hexagonal U3RuRh2Sn3 (space group P-6, No. 174), +1% biaxial strain in the (0001) plane by DFT (PBEsol) → volume 20 Å³ per atom
monoclinic As2Te5 (space group C2/m, No. 12) by r2SCAN+D3(BJ) (remark: doubtful: it includes the strain energy of another functional's geometry) → energy of formation 0.1 eV per atom
monoclinic Bi(SO4)F (space group C2/m, No. 12) by hybrid DFT (HSE06) → computed least direct gap 5.69 eV, computed band gap with spin-orbit coupling 4.76 eV, computed least direct gap with spin-orbit coupling 4.77 eV
trigonal LiInUBr6 (space group P-31c, No. 163) by r2SCAN+U → sizes of spin moments (with spin-orbit coupling, U) 1.86 μB, net spin moment (with spin-orbit coupling) 1.90 μB per formula unit
La6HfO12 (space group R-3) by r2SCAN, with independent particles → film's extinction coefficient k at 365 nm 0.00, film's refractive index n at 365 nm 1.94
rhombohedral Ni2AuSn4 (space group R-3m, No. 166) by DFT (r2SCAN) → percent change of axes for 1 percent of volume (a) 0.34, percent change of axes for 1 percent of volume (c) 0.33
orthorhombic Ag2Cr3NbS8 (space group P2221, No. 17) by DFT (r2SCAN) → nearest neighbours (Cr–S) 2.41 Å, nearest neighbours (Nb–S) 2.42 Å, nearest neighbours (Ag–S) 2.43 Å
trigonal Cs2RbNiBr6 (space group P-3m1, No. 164) by r2SCAN+U+rVV10 → electrons per atom (filled shells, Br 4p) 5.6, band centre from the Fermi level (filled shells, Br 4p) -1.39 eV
zinc-blende BN, C–vacancy complex (C_B–V_B) by hybrid DFT (HSE06) (remark: v_B(-3) may not be converged) → binding energy (positive if they attract) (Fermi level at the conduction band's bottom) 1.08 eV
tetragonal ordered Mg0.8Zn0.2S (space group I-4m2, No. 119) by PET-OMat-S (machine-learned potential) (remark: without LO-TO splitting) → top optical phonon 411 cm⁻¹
Sc2Rh4Pt2B (space group I4/mmm) by DFT (r2SCAN) → mean Bader charge (Sc) 1.68 e, mean Bader charge (Rh) -0.46 e, mean Bader charge (Pt) -0.89 e, mean Bader charge (B) 0.28 e
tetragonal Sr2Bi (space group I4/mmm, No. 139), holes by HSE06 + spin-orbit coupling → Seebeck coefficient at 300 K (doping 1e+20 per cm³) 33 μV/K, Seebeck coefficient at 300 K (doping 1e+21 per cm³) 30 μV/K
cubic Ba2FeTaO6 (space group Fm-3m, No. 225) by r2SCAN+U → net moment 0.0 μB per atom
orthorhombic Y6PdZn5 (space group Immm, No. 71) by DFT (r2SCAN) → interband ε2 (0.5 eV) 59, interband ε2 (0.75 eV) 33, interband ε2 (1 eV) 23, interband ε2 (1.25 eV) 17, interband ε2 (1.5 eV) 16, interband ε2 (2 eV) 14
rhombohedral Cu2Cr3HfSe8 (space group R-3m, No. 166) by DFT (r2SCAN) → highest phonon frequency 273 cm-1, mean phonon frequency 162 cm-1, Debye temperature of the mean phonon frequency 311 K, widest phonon gap 0 cm-1, zero point energy 30.1 meV/atom, isochoric specific heat at 298 K 0.301 J/(g K)
monoclinic Ni2S (space group C2/c, No. 15) by DFT (r2SCAN) → energy of formation -0.3 eV per atom
hexagonal AgCuGa2O4 (space group P-6m2, No. 187) by DFT (r2SCAN) → volume 11 Å³ per atom
orthorhombic Ti3In5 (space group Cmmm, No. 65) by DFT (PBEsol) → energy of formation -0.2 eV per atom
monoclinic Cs2SnZn2Te4 (space group C2/m, No. 12), (010) slab, 9.0 Å film by hybrid DFT (HSE06) → computed smallest direct gap 1.716 eV
orthorhombic NaMnVO4 (space group Pnma, No. 62) by r2SCAN+U → bulk modulus 86 GPa
orthorhombic Hf4CO (space group Imma, No. 74) by DFT (r2SCAN) → volume 16 Å³ per atom
monoclinic BiInCl6 (space group C2, No. 5) by r2SCAN+rVV10 → electrons per atom (filled shells, Cl 3p) 5.4, band centre from the valence band top (filled shells, Cl 3p) -1.71 eV
monoclinic La6SbAs2P3 (space group C2/m, No. 12) by r2SCAN+rVV10 → interband ε2 (0.5 eV) 9.3, interband ε2 (0.75 eV) 11, interband ε2 (1 eV) 9.9, interband ε2 (1.25 eV) 9.1, interband ε2 (1.5 eV) 8.7, interband ε2 (2 eV) 8.1
tetragonal Fr2MnCl4 (space group I4/mmm, No. 139) by r2SCAN+U+rVV10 → electrons per atom (filled shells, Mn 3d) 5.2, band centre from the valence band top (filled shells, Mn 3d) -2.56 eV, electrons per atom (filled shells, Cl 3p) 5.7, band centre from the valence band top (filled shells, Cl 3p) -1.69 eV
cubic Sr3LaP3 (space group P213, No. 198) by r2SCAN and r2SCAN+rVV10 → electronic permittivity 8.69, ionic permittivity 14.5, refractive index 2.95, birefringence 0.000, reflectance below the gap 0.243, electronic polarisability 33.2 Å³ per formula unit
B18C5N17 (space group I-4) by DFT (PBEsol) → net moment 0.0 μB per atom
triclinic C16H20N8O8Zn (space group P-1, No. 2) by r2SCAN+rVV10 → electron density of states mass 6.2 m_e, effective density of conduction states at 300 K 3.8e+20 per cm³, distance to the next conduction band 0.01 eV, hole mass 3.5 m_e, hole density of states mass 4.0 m_e, effective density of valence states at 300 K 2e+20 per cm³
monoclinic GeClBr (space group C2/m, No. 12) by rVV10 (remark: doubtful: it relaxed to a cell whose proportions differ from the given one's by over 8%) → volume 28 Å³ per atom
orthorhombic La3Ni2Ge2 (space group Immm, No. 71) by DFT (PBEsol) → density 7.08 g/cm³, energy above competing phases 38 meV/atom, states at Fermi level 0.93 per eV per atom
Ag (space group Fm-3m), +1.5% biaxial strain in the (110) plane by r2SCAN+D4 → density of states within about 0.2 eV of the Fermi level 0.258 states/eV per atom, mean Fermi velocity 14.70 10⁵ m/s, Drude plasma energy (mean over directions) 9.318 eV, resistivity times mean free path, ρλ (mean over directions) 8.534 10⁻¹⁶ Ω m², energy relative to the unstrained cell 3.527 meV/atom, mean in-plane stress, positive in tension 2.408 GPa [experiment: unstrained Ag (Fm-3m): plasma energy 9.1 eV (Drude model parameter)]
Ge2Sb2Te5 (0001)/BaMg2Sb2 (0001) junction by r2SCAN+rVV10 with HSE06 band edges → valence offset (film less substrate) -0.37 eV, conduction offset (film less substrate) -1.21 eV
monoclinic LaIrSi (space group P21/c, No. 14) by DFT (r2SCAN) → interband ε2 (3 eV) 16, interband ε2 (5 eV) 9.4